When a hydrogen interstitial (H_{i}) in a-O-La-Hf (18.2 at.% La and 18.2 at.% Hf, balance O) is calculated with HSE06 (remark: this method missed its lab check; a learned potential made the glass; only 3 of 6 sites gave a value), the σ[ε_vert(0→+1) − E_VBM] over sites is 0.17 eV.
When NiGeSbO6 (space group P-31c) is calculated with r²SCAN+U, the number of 5s electrons per antimony atom in filled states is 0.7, the band center ε_5s − E_VBM of occupied Sb states is -8.21 eV, the number of 5p electrons per antimony atom in filled states is 1.0, the band center ε_5p − E_VBM of occupied Sb states is -4.75 eV, the number of 2p electrons per oxygen atom in filled states is 5.0 and the band center ε_2p − E_VBM of occupied O states is -2.89 eV.
When Ba4Pd2Ag5 (space group P2/m) is calculated with r2SCAN, the avg. Bader charge (Ba) is 1.24 e, the avg. Bader charge (Pd) is -0.89 e and the avg. Bader charge (Ag) is -0.64 e.
When HfFeCo (space group Imma) is calculated with r2SCAN, the m(Hf) is -0.41 μ_B, the m(Fe) is 2.51 μ_B and the m(Co) is 1.34 μ_B.
We ran r²SCAN+rVV10 on Ag(111) on KMgF3(110) (cubic perovskite structure) (remark: this method failed a lab check: a work of adhesion's change between two substrates) and found that its work of separation is 0.440 J/m^2, its work of adhesion (lesser of the work of separation and twice the metal surface energy) is 0.443 J/m^2 and its Young contact angle θ_Y is 130 °.
When SbTe (space group Imm2, no. 44) is calculated with HSE06, the calculated energy band gap is 0.0 eV.
We ran r²SCAN+rVV10 on C16H12Cd3N2O16 (space group P-1, no. 2) and found that its rigidity modulus is 15.3 GPa, its modulus of elasticity is 39.6 GPa, its Poisson's ratio ν is 0.30, its crystal density is 2.79 g/cm3, its bulk modulus B is 28.5 GPa and its universal anisotropy factor A_U is 3.6.
We ran r²SCAN+rVV10 on Nb2VTe2Se4 (space group P3m1, no. 156) and found that its Nb–Se nearest-neighbor distance is 2.61 Å and its V–Te nearest-neighbor distance is 2.69 Å.